Simulation summary

BiCu5S4 (space group Pmmn) was studied in r2SCAN, where its field gradient Vzz (Bi) equals 35.6 ×10²¹ V/m², its field gradient's asymmetry (Bi) equals 0.37, its quadrupole coupling size (Bi) equals 363 MHz and its highest NQR line (Bi) equals 59.9 MHz.
C14H9Fe2O7PS2 (space group P-1) was studied in r2SCAN+rVV10, where its field gradient Vzz (P) equals -1.64 ×10²¹ V/m² and its field gradient's asymmetry (P) equals 0.25.
Within r2SCAN, RbPtOsO6 (space group Imma) is found to have a field gradient Vzz (Rb) of -1.36 ×10²¹ V/m², a field gradient's asymmetry (Rb) of 0.28, a quadrupole coupling size (Rb) of 4.38 MHz and a highest NQR line (Rb) of 2.22 MHz.
Within r2SCAN, Sr4PtO6 (space group R-3c) is found to have a field gradient Vzz (O) of 12.7 ×10²¹ V/m², a field gradient's asymmetry (O) of 0.16, a quadrupole coupling size (O) of 7.84 MHz and a highest NQR line (O) of 2.34 MHz.
LaEu2Rh (space group Cmcm) was studied in r2SCAN, where its field gradient Vzz (La) equals -2.73 ×10²¹ V/m², its field gradient's asymmetry (La) equals 0.28, its quadrupole coupling size (La) equals 13.6 MHz, its highest NQR line (La) equals 2.89 MHz, its field gradient Vzz (Eu) equals 6.00 ×10²¹ V/m² and its field gradient's asymmetry (Eu) equals 0.24.
Within r2SCAN, LiMg4V3O12 (space group I-42d) is found to have a field gradient Vzz (Li) of 0.086 ×10²¹ V/m², a field gradient's asymmetry (Li) of 0.00, a quadrupole coupling size (Li) of 0.084 MHz and a highest NQR line (Li) of 0.042 MHz.
K2CuNbS4 (space group Fddd) was studied in r2SCAN+rVV10, where its field gradient Vzz (K) equals 0.72 ×10²¹ V/m², its field gradient's asymmetry (K) equals 0.47, its quadrupole coupling size (K) equals 1.05 MHz, its highest NQR line (K) equals 0.543 MHz, its field gradient Vzz (Cu) equals -1.55 ×10²¹ V/m² and its field gradient's asymmetry (Cu) equals 0.51.
Li2ZnCoF6 (space group R3) was studied in r2SCAN+U, where its field gradient Vzz (Zn) equals 0.86 ×10²¹ V/m², its field gradient's asymmetry (Zn) equals 0.00, its quadrupole coupling size (Zn) equals 2.54 MHz, its highest NQR line (Zn) equals 0.763 MHz, its field gradient Vzz (Co) equals 9.21 ×10²¹ V/m² and its field gradient's asymmetry (Co) equals 0.00.
Mg3Zr2Ga3 (space group Pmmm) was studied in r2SCAN, where its field gradient Vzz (Zr) equals -1.85 ×10²¹ V/m², its field gradient's asymmetry (Zr) equals 0.69, its quadrupole coupling size (Zr) equals 7.88 MHz and its highest NQR line (Zr) equals 2.19 MHz.
Li4MnNp3Se8 (space group R-3m) was studied in r2SCAN, where its field gradient Vzz (Mn) equals 0.13 ×10²¹ V/m², its field gradient's asymmetry (Mn) equals 0.00, its quadrupole coupling size (Mn) equals 1.02 MHz and its highest NQR line (Mn) equals 0.305 MHz.
Within r2SCAN, Fe5ZnAl6 (space group Cmmm) is found to have a field gradient Vzz (Zn) of 4.12 ×10²¹ V/m², a field gradient's asymmetry (Zn) of 0.13, a quadrupole coupling size (Zn) of 12.1 MHz and a highest NQR line (Zn) of 3.63 MHz.
Within r2SCAN+rVV10, Ba2SeF2 (space group I4/mmm) is found to have a field gradient Vzz (F) of 0.92 ×10²¹ V/m² and a field gradient's asymmetry (F) of 0.00.
Within r2SCAN+U, BaAgCoF6 (space group P1) is found to have a field gradient Vzz (Ag) of -1.35 ×10²¹ V/m², a field gradient's asymmetry (Ag) of 0.79, a field gradient Vzz (Ba) of 1.69 ×10²¹ V/m², a field gradient's asymmetry (Ba) of 0.82, a quadrupole coupling size (Ba) of 9.63 MHz and a highest NQR line (Ba) of 5.33 MHz.
Within r2SCAN, lithium scandate (space group I41/amd) is found to have a field gradient Vzz (Li) of 0.22 ×10²¹ V/m², a field gradient's asymmetry (Li) of 0.00, a quadrupole coupling size (Li) of 0.209 MHz, a highest NQR line (Li) of 0.104 MHz, a field gradient Vzz (Sc) of 0.46 ×10²¹ V/m² and a field gradient's asymmetry (Sc) of 0.00.
La4FeGa3O12 (space group P-1) was studied in r2SCAN+U, where its field gradient Vzz (Fe) equals -0.74 ×10²¹ V/m² and its field gradient's asymmetry (Fe) equals 0.27.
Within r2SCAN, Sr3IrN3 (space group P63/m) is found to have a field gradient Vzz (Sr) of 10.4 ×10²¹ V/m², a field gradient's asymmetry (Sr) of 0.35, a quadrupole coupling size (Sr) of 77.0 MHz, a highest NQR line (Sr) of 12.7 MHz, a field gradient Vzz (N) of -3.58 ×10²¹ V/m² and a field gradient's asymmetry (N) of 0.19.
Within r2SCAN, SrAu4Si (space group Cmcm) is found to have a field gradient Vzz (Sr) of -0.77 ×10²¹ V/m², a field gradient's asymmetry (Sr) of 0.45, a quadrupole coupling size (Sr) of 5.67 MHz and a highest NQR line (Sr) of 0.930 MHz.
Cr3Nb6O11 (space group P-3m1) was studied in r2SCAN+U, where its field gradient Vzz (Nb) equals -11.5 ×10²¹ V/m², its field gradient's asymmetry (Nb) equals 0.44, its quadrupole coupling size (Nb) equals 89.2 MHz and its highest NQR line (Nb) equals 14.6 MHz.
Within r2SCAN, LaYCu4 (space group Immm) is found to have a field gradient Vzz (La) of -2.02 ×10²¹ V/m², a field gradient's asymmetry (La) of 0.02, a quadrupole coupling size (La) of 10.1 MHz, a highest NQR line (La) of 2.16 MHz, a field gradient Vzz (Y) of -1.14 ×10²¹ V/m² and a field gradient's asymmetry (Y) of 0.67.
Within r2SCAN, wolframite-type indium vanadate is found to have a field gradient Vzz (In) of -7.44 ×10²¹ V/m², a field gradient's asymmetry (In) of 0.82, a quadrupole coupling size (In) of 139 MHz, a highest NQR line (In) of 21.8 MHz, a field gradient Vzz (V) of -3.64 ×10²¹ V/m² and a field gradient's asymmetry (V) of 0.59.
Within r2SCAN, Cs3Nb5O14 (space group P31m) is found to have a field gradient Vzz (Cs) of 6.87 ×10²¹ V/m², a field gradient's asymmetry (Cs) of 0.80, a quadrupole coupling size (Cs) of 0.570 MHz and a highest NQR line (Cs) of 0.114 MHz.
Within r2SCAN, Sr2InTiS5 (space group Cmc21) is found to have a field gradient Vzz (In) of 12.6 ×10²¹ V/m², a field gradient's asymmetry (In) of 0.73, a quadrupole coupling size (In) of 235 MHz, a highest NQR line (In) of 37.4 MHz, a field gradient Vzz (Ti) of 6.57 ×10²¹ V/m² and a field gradient's asymmetry (Ti) of 0.06.
Co(SO4)F (space group P-1) was studied in r2SCAN+U, where its field gradient Vzz (S) equals 1.37 ×10²¹ V/m², its field gradient's asymmetry (S) equals 0.49, its quadrupole coupling size (S) equals 2.30 MHz, its highest NQR line (S) equals 1.19 MHz, its field gradient Vzz (F) equals 12.9 ×10²¹ V/m² and its field gradient's asymmetry (F) equals 0.50.
Within r2SCAN, ordered ScMg0.5Zn2.5 (space group Amm2) is found to have a field gradient Vzz (Mg) of 1.21 ×10²¹ V/m², a field gradient's asymmetry (Mg) of 0.19, a quadrupole coupling size (Mg) of 5.80 MHz and a highest NQR line (Mg) of 1.73 MHz.
Within r2SCAN, Ca5MnS6 (space group C2/m) is found to have a field gradient Vzz (Mn) of -0.34 ×10²¹ V/m², a field gradient's asymmetry (Mn) of 0.28, a quadrupole coupling size (Mn) of 2.70 MHz and a highest NQR line (Mn) of 0.799 MHz.
Within r2SCAN, La4Pd12In (space group Im-3m) is found to have a field gradient Vzz (La) of -2.93 ×10²¹ V/m², a field gradient's asymmetry (La) of 0.00, a quadrupole coupling size (La) of 14.6 MHz, a highest NQR line (La) of 3.13 MHz and a field gradient Vzz (In) of 0.00 ×10²¹ V/m².
C10H11CoNO8 (space group P21) was studied in r2SCAN+rVV10, where its field gradient Vzz (N) equals -7.89 ×10²¹ V/m², its field gradient's asymmetry (N) equals 0.36, its quadrupole coupling size (N) equals 3.90 MHz, its highest NQR line (N) equals 3.28 MHz, its field gradient Vzz (Co) equals -9.89 ×10²¹ V/m² and its field gradient's asymmetry (Co) equals 0.69.
Within r2SCAN+U, Fe2Ti3W(PO4)6 (space group P1) is found to have a field gradient Vzz (W) of 4.82 ×10²¹ V/m² and a field gradient's asymmetry (W) of 0.64.
Within r2SCAN+U, Sr2CuRuO6 (space group I4/m) is found to have a field gradient Vzz (Sr) of -3.60 ×10²¹ V/m², a field gradient's asymmetry (Sr) of 0.00, a quadrupole coupling size (Sr) of 26.6 MHz, a highest NQR line (Sr) of 4.43 MHz, a field gradient Vzz (Cu) of -17.8 ×10²¹ V/m² and a field gradient's asymmetry (Cu) of 0.00.
Within r2SCAN, BaWN3 (space group P21/c) is found to have a field gradient Vzz (Ba) of -4.68 ×10²¹ V/m², a field gradient's asymmetry (Ba) of 0.79, a quadrupole coupling size (Ba) of 26.7 MHz, a highest NQR line (Ba) of 14.7 MHz, a field gradient Vzz (W) of 28.1 ×10²¹ V/m² and a field gradient's asymmetry (W) of 0.73.
Hf3NbO (space group Pm-3m) was studied in r2SCAN, where its field gradient Vzz (Hf) equals 10.9 ×10²¹ V/m², its field gradient's asymmetry (Hf) equals 0.00, its quadrupole coupling size (Hf) equals 887 MHz, its highest NQR line (Hf) equals 190 MHz, its field gradient Vzz (Nb) equals 0.00 ×10²¹ V/m² and its field gradient Vzz (O) equals 0.00 ×10²¹ V/m².
Within r2SCAN, NiPt9Zn2 (space group P4/mmm) is found to have a field gradient Vzz (Ni) of 4.35 ×10²¹ V/m², a field gradient's asymmetry (Ni) of 0.00, a quadrupole coupling size (Ni) of 17.0 MHz, a highest NQR line (Ni) of 8.51 MHz, a field gradient Vzz (Zn) of -0.09 ×10²¹ V/m² and a field gradient's asymmetry (Zn) of 0.00.